DFT-r2SCAN gives orthorhombic SrCu$_2$Al$_3$ intermetallic (space group Cmcm) an elastic shear modulus of 54 GPa and a modulus of elasticity of 132 GPa. DFT-r2SCAN predicts that trigonal Sc$_6$RbN$_3$S$_4$ (space group P$\bar{3}$m1) has an elastic shear modulus of 75 GPa and a modulus of elasticity of 184 GPa. DFT-r2SCAN predicts that Mn5GeB2 (space group I4/mcm) has an elastic shear modulus of 111 GPa, a modulus of elasticity of 257 GPa, a ν of 0.16, a density ρ of 7.15 g/cm3, a bulk modulus under hydrostatic loading of 122 GPa and an elastic anisotropy (universal index) of 0.59. DFT-r2SCAN predicts that monoclinic barium neodymium bismuth oxide (Ba$_2$NdBiO$_6$) (space group C2/m) has an elastic shear modulus of 50.1 GPa, a modulus of elasticity of 132 GPa, a ν of 0.32, a density ρ of 7.19 g/cm3, a bulk modulus under hydrostatic loading of 120 GPa and an elastic anisotropy (universal index) of 0.64. DFT-r2SCAN gives Sc3ZrC2S2 (space group P3m1) an elastic shear modulus of 104 GPa, a modulus of elasticity of 252 GPa, a ν of 0.21, a density ρ of 4.24 g/cm3, a bulk modulus under hydrostatic loading of 143 GPa and an elastic anisotropy (universal index) of 0.01. DFT-r2SCAN gives hexagonal molybdenum beryllium carbide (MoBe$_2$C$_2$) (space group P6$_3$/mmc) an elastic shear modulus of 247 GPa and a modulus of elasticity of 572 GPa. DFT-r2SCAN predicts that rhombohedral LaCu$_9$Ag$_2$ intermetallic (space group R$\bar{3}$m) has an elastic shear modulus of 43.9 GPa, a modulus of elasticity of 117 GPa, a ν of 0.34, a density ρ of 8.90 g/cm3, a bulk modulus under hydrostatic loading of 119 GPa and an elastic anisotropy (universal index) of 0.08. r2SCAN+U gives monoclinic Li$_2$FeS$_2$O$_8$ an elastic shear modulus of 28.4 GPa, a modulus of elasticity of 71.3 GPa, a ν of 0.26, a density ρ of 2.83 g/cm3, a bulk modulus under hydrostatic loading of 48.0 GPa and an elastic anisotropy (universal index) of 0.35. DFT-r2SCAN gives orthorhombic ytterbium chloride (YbCl$_2$) (space group Pbca) an elastic shear modulus of 19 GPa and a modulus of elasticity of 48 GPa. DFT-r2SCAN predicts that rhombohedral bismuth rhodium sulfide (BiRhS$_2$) (space group R$\bar{3}$m) has an elastic shear modulus of 23.9 GPa, a modulus of elasticity of 65.9 GPa, a ν of 0.38, a density ρ of 7.15 g/cm3, a bulk modulus under hydrostatic loading of 90.3 GPa and an elastic anisotropy (universal index) of 5.6. r2SCAN+U predicts that Sr5BiNi2O10 (space group I4/mmm) has an elastic shear modulus of 60.4 GPa, a modulus of elasticity of 153 GPa, a ν of 0.27, a density ρ of 6.16 g/cm3, a bulk modulus under hydrostatic loading of 106 GPa and an elastic anisotropy (universal index) of 0.59. DFT-r2SCAN gives orthorhombic HfCr$_2$GeSe$_6$ (space group Fdd2) an elastic shear modulus of 35 GPa and a modulus of elasticity of 84 GPa. r2SCAN+rVV10 predicts that Cd2ZnTe2Se (space group Cmc21) has an elastic shear modulus of 16.8 GPa, a modulus of elasticity of 45.4 GPa, a ν of 0.35, a density ρ of 5.74 g/cm3, a bulk modulus under hydrostatic loading of 49.3 GPa and an elastic anisotropy (universal index) of 0.28. DFT-r2SCAN gives VFe4Pt5 (space group P4/mmm) an elastic shear modulus of 100 GPa, a modulus of elasticity of 262 GPa, a ν of 0.31, a density ρ of 14.9 g/cm3, a bulk modulus under hydrostatic loading of 225 GPa and an elastic anisotropy (universal index) of 0.77. DFT-r2SCAN gives rhombohedral bismuth chloride (BiCl$_3$) (space group R$\bar{3}$c) an elastic shear modulus of 11 GPa and a modulus of elasticity of 29 GPa. r2SCAN+rVV10 gives orthorhombic barium manganese tin selenide (BaMnSn$_2$Se$_4$) (space group Cmcm) an elastic shear modulus of 15.2 GPa, a modulus of elasticity of 41.2 GPa, a ν of 0.36, a density ρ of 5.47 g/cm3, a bulk modulus under hydrostatic loading of 47.4 GPa and an elastic anisotropy (universal index) of 4.6.